According to a learned potential, harmonic, on a structure that the potential relaxed and DFT didn't, tetragonal YOF [P4/nmm, tetragonal] has a MLIP ratio of the top to the bottom of the first phonon gap (1 if gapless) of 1, a zero-point vibrational energy (ZPVE) from a machine-learning interatomic potential of 57.2 meV/atom and a vibrational contribution to the entropy at T = 298 K (ML potential) of 63.3 J/(mol K).

According to r2SCAN meta-GGA, Ca3Ni8Pt [R-3m, rhombohedral] has an energy above the hull (EAH) of 0.0 meV/atom, an E_coh of 4.35 eV atom⁻¹, a DOS at E_F of 0.64 per eV per atom, an unrenormalised electronic heat capacity coefficient of 18.2 mJ/(mol K²), a ρ of 7.42 g/cm^3 and a formation enthalpy with spin-orbit coupling of -0.251 eV atom⁻¹.

According to r2SCAN meta-GGA, Sr3InGe3 [C2/m, monoclinic] has an energy above the hull (EAH) of 40 meV/atom, an E_coh of 3.40 eV atom⁻¹, a DOS at E_F of 0.18 per eV per atom, an unrenormalised electronic heat capacity coefficient of 2.94 mJ/(mol K²) and a ρ of 5.01 g/cm^3.

At the PBEsol+DMFT level, a (001)-oriented TiVGe surface [P4/nmm, tetragonal] (7.0 Å thick layer) shows a Sommerfeld coefficient γ of 23.169 mJ/(mol K²).

At the PBEsol+DMFT level, Ti4Ir2Co4NiPtAl4 [I-42m] (+1% uniaxial strain along [001]) shows a Sommerfeld coefficient γ of 69.15 mJ/(mol K²).

According to r2SCAN meta-GGA, KNpB12 [Fm-3m] has an energy above the hull (EAH) of 0.0 meV/atom, an E_coh of 6.04 eV atom⁻¹, a DOS at E_F of 0.03 per eV per atom, an unrenormalised electronic heat capacity coefficient of 1.1 mJ/(mol K²), a ρ of 4.68 g/cm^3 and a formation enthalpy with spin-orbit coupling of -0.343 eV atom⁻¹.

According to PBEsol+DMFT, a (11-20)-oriented CoNiCu2 surface [R3m, rhombohedral] (3.7 Å thick layer) has a Sommerfeld coefficient γ of 112.68 mJ/(mol K²).

At the PET-OMAD-S (machine-learned potential) level, zinc-blende InBi shows an average linear thermal expansion coefficient at 300 K of 6.776 ppm/°C, a Grüneisen coefficient at a temperature of 300 K of 0.667, a constant-pressure heat capacity at 300 K of 49.10 J/(mol K) and an entropy S at T = 298.15 K of 103.10 J/(mol K). In the lab, InBi (P4/nmm) shows a linear thermal expansion coefficient of 60 10⁻⁶/K (along a, 300 K). In the lab, InBi (B10 tetragonal, P4/nmm) shows a Grüneisen parameter of 0.6 (298 K, approximate value).

At the r2SCAN meta-GGA level, AuSn4 with 3/16 substitution of Sn atoms by Zn (remark: it fails the test of stability) shows a volume change on formation from the elements of 3.50 %, a formation enthalpy of -0.0642 eV/atom and a reaction energy for formation from competing phases of 0.0488 eV/atom.

At the PBEsol+DMFT level, Ti2CN [P-3m1, trigonal] shows a Sommerfeld coefficient γ of 2.488 mJ/(mol K²).

According to r2SCAN meta-GGA, Ga5Al6 [C2/m, monoclinic] has an energy above the hull (EAH) of 135 meV/atom, an E_coh of 3.11 eV atom⁻¹, a DOS at E_F of 0.37 per eV per atom, an unrenormalised electronic heat capacity coefficient of 9.5 mJ/(mol K²) and a ρ of 4.46 g/cm^3.

At the r2SCAN meta-GGA level, Na5GdMo4O16 [I41/a, tetragonal] shows a heat capacity C_v at 50 K of 104 J/(mol K), a heat capacity C_v at 100 K of 257 J/(mol K), a heat capacity C_v at 200 K of 421 J/(mol K), a heat capacity C_v at 298 K of 499 J/(mol K), a heat capacity C_v at 600 K of 595 J/(mol K) and a heat capacity C_v at 1000 K of 627 J/(mol K).

At the r2SCAN, harmonic level, DyCoB4 [Pbam, orthorhombic] shows a r2SCAN phonon entropy S_ph(298 K) of 85.8 J/(mol K), a maximum Γ-point phonon frequency ω_max (r²SCAN, no non-analytic term correction) of 936 cm^-1, a r2SCAN most negative phonon frequency (0 if no imaginary modes) of 0 cm^-1, a r2SCAN frequency of the lowest optical mode at Γ (negative values denote imaginary frequencies) of 101 cm^-1, a phonon DOS centroid (r2SCAN) of 471 cm^-1 and an E_ZPE (r2SCAN) of 87.6 meV/atom.

According to r2SCAN+rVV10, Y3SiTe2 [Immm, orthorhombic] has an energy above the hull (EAH) of 20 meV/atom, an E_coh of 5.25 eV atom⁻¹, a DOS at E_F of 0.33 per eV per atom, an unrenormalised electronic heat capacity coefficient of 4.68 mJ/(mol K²), a ρ of 5.48 g/cm^3 and a formation enthalpy with spin-orbit coupling of -1.434 eV atom⁻¹.

According to r2SCAN meta-GGA, Sr3BiO6 [R-3, rhombohedral] has an energy above the hull (EAH) of 91 meV/atom, an E_coh of 4.65 eV atom⁻¹, a DOS at E_F of 0.70 per eV per atom, an unrenormalised electronic heat capacity coefficient of 16.5 mJ/(mol K²), a ρ of 5.40 g/cm^3 and a formation enthalpy with spin-orbit coupling of -2.132 eV atom⁻¹.

According to r2SCAN meta-GGA, PbY2IrO8 [Cmmm, orthorhombic] has an energy above the hull (EAH) of 82 meV/atom, an E_coh of 5.47 eV atom⁻¹, a DOS at E_F of 0.26 per eV per atom, an unrenormalised electronic heat capacity coefficient of 7.4 mJ/(mol K²), a ρ of 7.08 g/cm^3 and a formation enthalpy with spin-orbit coupling of -2.049 eV atom⁻¹.

At the r2SCAN, harmonic level, WB [Cmcm, orthorhombic] shows an upper edge divided by lower edge of the lowest-frequency gap in the r2SCAN phonon spectrum (set to 1 without a gap) of 1.85, an E_ZPE (r2SCAN) of 66.7 meV/atom and a r2SCAN phonon entropy S_ph(298 K) of 42.4 J/(mol K). Experimentally, WB (tetragonal, I41/amd) has a standard entropy of 33.1 J/(mol K) (298 K).

At the PBEsol+DMFT level, Ag2Fe2TiSe6 [P-31m, trigonal] shows a Sommerfeld coefficient γ of 33.30 mJ/(mol K²).

According to r2SCAN+rVV10, Ag5Au2Te4 [C2/m, monoclinic] has an energy above the hull (EAH) of 83 meV/atom, an E_coh of 3.04 eV atom⁻¹, a DOS at E_F of 0.27 per eV per atom, an unrenormalised electronic heat capacity coefficient of 6.9 mJ/(mol K²), a ρ of 8.44 g/cm^3 and a formation enthalpy with spin-orbit coupling of 0.007 eV atom⁻¹.

At the PBEsol+DMFT level, CaRhZn5 [P4/mmm, tetragonal] shows a Sommerfeld coefficient γ of 7.763 mJ/(mol K²).

According to r2SCAN meta-GGA, Mg4PdPt2Au [R-3m] has an energy above the hull (EAH) of 20 meV/atom, an E_coh of 3.99 eV atom⁻¹, a DOS at E_F of 0.31 per eV per atom, an unrenormalised electronic heat capacity coefficient of 5.84 mJ/(mol K²), a ρ of 10.25 g/cm^3 and a formation enthalpy with spin-orbit coupling of -0.751 eV atom⁻¹.

At the r2SCAN+rVV10 level, SrCa2LaTe4 [P2/m, monoclinic] shows an energy above the hull (EAH) of 37 meV/atom, an E_coh of 4.47 eV atom⁻¹, a DOS at E_F of 0.30 per eV per atom, an unrenormalised electronic heat capacity coefficient of 5.68 mJ/(mol K²), a ρ of 5.08 g/cm^3 and a formation enthalpy with spin-orbit coupling of -1.889 eV atom⁻¹.

At the r2SCAN meta-GGA level, Y3Au3Sb4 [I-43d, cubic] shows a phonon entropy at 50 K of 69 J/(mol K), a phonon entropy at 100 K of 182 J/(mol K), a phonon entropy at 200 K of 336 J/(mol K), a phonon entropy at 298 K of 431 J/(mol K), a phonon entropy at 600 K of 603 J/(mol K) and a phonon entropy at 1000 K of 730 J/(mol K).

According to r2SCAN meta-GGA, Y4PSb3 [Cmmm, orthorhombic] has a lowest zone-center optical phonon frequency (negative if imaginary) of 74.16 cm^-1, an average linear thermal expansion coefficient at 300 K of 10.77 ppm/°C, a Grüneisen coefficient at a temperature of 300 K of 1.567, a constant-pressure heat capacity at 300 K of 194.88 J/(mol K) and an entropy S at T = 298.15 K of 294.32 J/(mol K).